* Y2S3 (C2/c): r2SCAN+rVV10 electron effective mass m_n* (density of states) 1.5 m_0, effective density of states in the conduction band at room temperature 4.7e+19 cm⁻³, energy of the next conduction band above the lowest one 0.32 eV, m_h* 1.4 m_0, hole density-of-states effective mass 2.1 m_0, effective density of states in the valence band at room temperature 7.6e+19 cm⁻³
* HgFe2Br8 (C2/m): r2SCAN+U+rVV10 electron effective mass m_n* (density of states) 8.5 m_0, effective density of states in the conduction band at room temperature 6.2e+20 cm⁻³, energy separation to the next conduction band of the same spin 0.11 eV, m_h* 3.4 m_0, hole density-of-states effective mass 3.0 m_0, effective density of states in the valence band at room temperature 1.3e+20 cm⁻³